Computed values

We ran r²SCAN+D3(BJ)-ATM on monoclinic ordered SbP$_{0.75}$As$_{1.25}$Al (Cm) and found that its unit cell volume is 836.3 Å³ and its number of atoms in the cell is 32.

When orthorhombic ScFe$_6$Zn$_6$ (Immm) is calculated with DFT (r2SCAN), the conventional cell volume is 357.8 Å³ and the number of formula units Z is 2.

We ran r²SCAN+rVV10 on hexagonal BaCdBi (P-6m2) and found that its volume of the unit cell is 106.9 Å³ and its number of atoms in the cell is 3.

We ran PBE+D3(BJ) on monoclinic Al$_5$InGa$_2$Te$_3$Se$_5$ (Pm) and found that its unit cell volume is 437.0 Å³ and its number of formula units Z is 1.

When monoclinic Sc$_5$SiSe$_5$ (C2/m) is calculated with DFT-PBEsol, the unit cell volume is 466.4 Å³ and the number of atoms in the cell is 22.

When orthorhombic TaCo$_2$B$_4$ (Immm) is calculated with hybrid DFT (HSE06), the cell volume is 115.4 Å³, the number of atoms in the cell is 14 and the volume per atom is 8.246 Å³.

We ran PET-MAD-S 1.6 (machine-learned potential) on cubic Ca$_3$ZnN (Pm-3m) and found that its unit cell volume (5 atoms) is 114.1 Å³.

When La2MgTiO6 (P21/c) is calculated with DFT (LDA), the cell volume is 233.8 Å³, the number of atoms in the cell is 20 and the volume per atom is 11.69 Å³.

When tetragonal ordered Sr$_{1.5}$Ca$_{0.5}$Zn (P4mm) is calculated with DFT-PBEsol, the unit cell volume is 202.0 Å³ and the number of atoms in the cell is 6.

We ran DFT (r2SCAN) on cubic perovskite CaNbO$_3$ (Pm-3m) and found that its unit cell volume is 63.86 Å³ and its number of formula units Z is 1.

When monoclinic ordered Ta$_{1.5}$Nb$_{0.5}$O$_5$ (Pm) is calculated with SevenNet-l3i5+D3(BJ) (machine-learned potential), the cell volume (14 atoms) is 197.7 Å³.

When cubic Fr$_2$AgAsCl$_6$ (Fm-3m) is calculated with MS-B86bl, the conventional cell volume (Z = 4) is 1237 Å³.

We ran DFT (LDA) on rhombohedral Sc$_2$InGaS$_6$ (R3) and found that its conventional cell volume (hexagonal axes) is 598.8 Å³, its number of formula units Z is 3 and its volume per atom is 19.96 Å³.

When rock-salt YSe (Fm-3m) is calculated with DFT (LDA), the conventional cell volume is 179.6 Å³ and the number of atoms in the cell is 8.

We ran DFT-PBEsol on tetragonal Pd$_4$FePt$_3$ (I4/mmm) and found that its unit cell volume is 231.5 Å³, its number of formula units Z is 2 and its volume per atom is 14.47 Å³.

We ran DFT-PBE on orthorhombic Fe$_2$H (Pnnm) and found that its unit cell volume is 48.06 Å³ and its number of formula units Z is 2.

We ran DFT (r2SCAN) on La2Rh3GeSi4 (P-4m2) and found that its volume of the conventional unit cell (Z = 1) is 179.6 Å³.

When orthorhombic Mo$_3$Ni$_5$ (Pmm2) is calculated with DFT-PBEsol, the unit-cell volume is 97.89 Å³ and the number of atoms in the cell is 8.

When orthorhombic Rb$_2$AuBr$_3$Cl (Amm2) is calculated with AM05, the cell volume (Z = 2) is 514.5 Å³.

When tetragonal Sc$_4$CuTe$_2$ (I4/mcm) is calculated with DFT-PBE, the unit cell volume (Z = 4) is 653.8 Å³.

When orthorhombic RbBa$_2$TaO$_5$ (Immm) is calculated with SevenNet-l3i5+D3(BJ) (machine-learned potential), the unit cell volume is 324.5 Å³ and the number of atoms in the cell is 18.

We ran SevenNet-l3i5 (machine-learned potential) on orthorhombic Cs$_2$Zn$_7$CdP$_2$As$_4$ (Fmm2) and found that its unit-cell volume is 1538 Å³ and its number of formula units Z is 4.

When cubic ordered ScZr$_{0.25}$Ti$_{0.75}$Co$_2$ (Pm-3m) is calculated with DFT-PBEsol, the unit cell volume (16 atoms) is 222.4 Å³.

When orthorhombic NaCu$_2$O$_2$ (Pnma) is calculated with DFT (r2SCAN), the cell volume V (Z = 4) is 236.6 Å³.